Simulation summary

Formula, Symmetry, Theory, Result
Mn3VSe4, P-43m, r²SCAN+U+rVV10 and HSE06, maximum e33 over all directions 0.13 C/m2; maximum longitudinal piezoelectric strain constant 4.7 pC/N; max. piezo charge constant d (shear mode) 10.2 pC/N; magnitude of dh 0.8 pC/N; maximum longitudinal g coefficient 64.1 mV m/N; highest thickness coupling coefficient k_t² 0.5 %
monoclinic LaBi3Ti3O12, "Pc, #7", DFT-r2SCAN, maximum e33 over all directions 6.36 C/m2; maximum longitudinal piezoelectric strain constant 41.1 pC/N; max. piezo charge constant d (shear mode) 80.2 pC/N; magnitude of dh 38.1 pC/N; maximum longitudinal g coefficient 37.9 mV m/N; highest thickness coupling coefficient k_t² 22.8 %
tetragonal Zn2SnSiAs4, "I-42m, #121", DFT-r2SCAN, maximum e33 over all directions 0.06 C/m2; maximum longitudinal piezoelectric strain constant 0.6 pC/N; max. piezo charge constant d (shear mode) 1.9 pC/N; magnitude of dh 0.0 pC/N; maximum longitudinal g coefficient 4.5 mV m/N; highest thickness coupling coefficient k_t² 0.0 %
tetragonal Ag4ZrSe4, "I-42m, #121", r²SCAN+rVV10 and r²SCAN, maximum e33 over all directions 0.26 C/m2; magnitude of dh 0.0 pC/N; largest effective transverse piezoelectric coefficient of a clamped film 0.46 C/m2
MgGa2TeSe3, P1, r²SCAN+rVV10 and r²SCAN, maximum e33 over all directions 0.20 C/m2; maximum longitudinal piezoelectric strain constant 3.5 pC/N; max. piezo charge constant d (shear mode) 6.9 pC/N; magnitude of dh 0.6 pC/N; maximum longitudinal g coefficient 41.3 mV m/N; highest thickness coupling coefficient k_t² 0.6 %
cubic RhPS, "P213, #198", DFT-r2SCAN, maximum e33 over all directions 0.15 C/m2; maximum longitudinal piezoelectric strain constant 0.8 pC/N; max. piezo charge constant d (shear mode) 1.4 pC/N; magnitude of dh 0.0 pC/N; maximum longitudinal g coefficient 5.0 mV m/N; highest thickness coupling coefficient k_t² 0.0 %
Ag2ZnSiS4, Pmn21, DFT-r2SCAN, maximum e33 over all directions 0.33 C/m2; maximum longitudinal piezoelectric strain constant 6.7 pC/N; max. piezo charge constant d (shear mode) 14.6 pC/N; magnitude of dh 0.2 pC/N; maximum longitudinal g coefficient 88.6 mV m/N; highest thickness coupling coefficient k_t² 1.1 %
orthorhombic Ba2SrBi2, "Cmc21, #36", r²SCAN+rVV10 and r²SCAN, maximum e33 over all directions 0.40 C/m2; largest effective transverse piezoelectric coefficient of a clamped film 0.66 C/m2
MnGeN2, Pna21, r²SCAN and HSE06, maximum e33 over all directions 0.60 C/m2; maximum longitudinal piezoelectric strain constant 3.4 pC/N; max. piezo charge constant d (shear mode) 5.0 pC/N; magnitude of dh 0.6 pC/N; maximum longitudinal g coefficient 34.2 mV m/N; highest thickness coupling coefficient k_t² 1.2 %
RbCd(NO2)3, R3, DFT-r2SCAN, maximum e33 over all directions 0.19 C/m2; maximum longitudinal piezoelectric strain constant 6.5 pC/N; max. piezo charge constant d (shear mode) 12.7 pC/N; magnitude of dh 1.0 pC/N; maximum longitudinal g coefficient 111 mV m/N; highest thickness coupling coefficient k_t² 1.1 %
triclinic FeSc2TiO6, "P1, #1", r²SCAN+U and HSE06, maximum e33 over all directions 1.43 C/m2; maximum longitudinal piezoelectric strain constant 6.4 pC/N; max. piezo charge constant d (shear mode) 8.3 pC/N; magnitude of dh 5.3 pC/N; maximum longitudinal g coefficient 32.9 mV m/N; highest thickness coupling coefficient k_t² 3.9 %
trirutile LiNbWO6, -, DFT-r2SCAN, maximum e33 over all directions 1.67 C/m2; maximum longitudinal piezoelectric strain constant 17.7 pC/N; max. piezo charge constant d (shear mode) 45.6 pC/N; magnitude of dh 0.0 pC/N; maximum longitudinal g coefficient 11.5 mV m/N; highest thickness coupling coefficient k_t² 0.8 %
triclinic CaAl2Si6O16, "P1, #1", DFT-r2SCAN, maximum e33 over all directions 0.51 C/m2; highest thickness coupling coefficient k_t² 8.4 %
triclinic NiAlW2O8, "P1, #1", r²SCAN+U and HSE06, maximum e33 over all directions 1.09 C/m2; maximum longitudinal piezoelectric strain constant 5.1 pC/N; max. piezo charge constant d (shear mode) 9.9 pC/N; magnitude of dh 2.1 pC/N; maximum longitudinal g coefficient 39.8 mV m/N; highest thickness coupling coefficient k_t² 3.1 %
TlZnAsO4, P21, DFT-r2SCAN, maximum e33 over all directions 0.41 C/m2; maximum longitudinal piezoelectric strain constant 6.1 pC/N; max. piezo charge constant d (shear mode) 16.6 pC/N; magnitude of dh 1.9 pC/N; maximum longitudinal g coefficient 49.7 mV m/N; highest thickness coupling coefficient k_t² 1.4 %
tetragonal Ag2MnGeS4, "I-4, #82", r²SCAN and HSE06, maximum e33 over all directions 0.32 C/m2; maximum longitudinal piezoelectric strain constant 8.2 pC/N; max. piezo charge constant d (shear mode) 18.6 pC/N; magnitude of dh 0.0 pC/N; maximum longitudinal g coefficient 105 mV m/N; highest thickness coupling coefficient k_t² 1.5 %
monoclinic Cu2SiS3, "Cc, #9", DFT-r2SCAN, maximum e33 over all directions 0.20 C/m2; maximum longitudinal piezoelectric strain constant 1.3 pC/N; max. piezo charge constant d (shear mode) 1.8 pC/N; magnitude of dh 1.7 pC/N; maximum longitudinal g coefficient 15.5 mV m/N; highest thickness coupling coefficient k_t² 0.2 %
rhombohedral MgTe, "R3m, #160", r²SCAN+rVV10 and r²SCAN, maximum e33 over all directions 0.24 C/m2; maximum longitudinal piezoelectric strain constant 6.4 pC/N; max. piezo charge constant d (shear mode) 9.8 pC/N; magnitude of dh 0.1 pC/N; maximum longitudinal g coefficient 95.0 mV m/N; highest thickness coupling coefficient k_t² 1.3 %
rhombohedral Ag3AuS2, "R32, #155", DFT-r2SCAN, "maximum e33 over all directions 0.10 C/m2; magnitude of dh 0.0 pC/N; highest thickness coupling coefficient k_t² 0.1 %; largest effective transverse piezoelectric coefficient of a clamped film 0.22 C/m2; (e31,f²/ε)_max 0.4 GPa"
rhombohedral Ag3MoO3F3, "R3, #146", DFT-r2SCAN, maximum e33 over all directions 0.27 C/m2; maximum longitudinal piezoelectric strain constant 11.8 pC/N; magnitude of dh 3.0 pC/N; maximum longitudinal g coefficient 77.5 mV m/N; highest thickness coupling coefficient k_t² 0.6 %; largest effective transverse piezoelectric coefficient of a clamped film 0.47 C/m2
tetragonal AgBi4F13, "I-4, #82", DFT-r2SCAN, maximum e33 over all directions 0.79 C/m2; maximum longitudinal piezoelectric strain constant 14.6 pC/N; max. piezo charge constant d (shear mode) 30.2 pC/N; magnitude of dh 0.0 pC/N; maximum longitudinal g coefficient 51.1 mV m/N; highest thickness coupling coefficient k_t² 2.5 %
Na2In2SiS6, Cc, DFT-r2SCAN, maximum e33 over all directions 0.29 C/m2; maximum longitudinal piezoelectric strain constant 16.1 pC/N; max. piezo charge constant d (shear mode) 26.7 pC/N; magnitude of dh 3.2 pC/N; maximum longitudinal g coefficient 201 mV m/N; highest thickness coupling coefficient k_t² 3.0 %
tetragonal Mg2ZnCrN4, "I-42m, #121", DFT-r2SCAN, maximum e33 over all directions 0.66 C/m2; maximum longitudinal piezoelectric strain constant 4.0 pC/N; max. piezo charge constant d (shear mode) 7.6 pC/N; magnitude of dh 0.0 pC/N; maximum longitudinal g coefficient 31.6 mV m/N; highest thickness coupling coefficient k_t² 1.4 %
CaGeS2, Pmc21, DFT-r2SCAN, maximum e33 over all directions 1.45 C/m2; maximum longitudinal piezoelectric strain constant 23.3 pC/N; max. piezo charge constant d (shear mode) 32.1 pC/N; magnitude of dh 25.4 pC/N; maximum longitudinal g coefficient 115 mV m/N; highest thickness coupling coefficient k_t² 11.9 %
tetragonal LiZnPS4, "I-4, #82", DFT-r2SCAN, maximum e33 over all directions 0.10 C/m2; maximum longitudinal piezoelectric strain constant 3.2 pC/N; max. piezo charge constant d (shear mode) 14.7 pC/N; magnitude of dh 0.0 pC/N; maximum longitudinal g coefficient 49.0 mV m/N; highest thickness coupling coefficient k_t² 0.2 %
fresnoite-type Ba2VSi2O8, -, r²SCAN+U and HSE06, maximum e33 over all directions 0.82 C/m2; maximum longitudinal piezoelectric strain constant 10.4 pC/N; max. piezo charge constant d (shear mode) 22.5 pC/N; magnitude of dh 6.1 pC/N; maximum longitudinal g coefficient 112 mV m/N; highest thickness coupling coefficient k_t² 6.9 %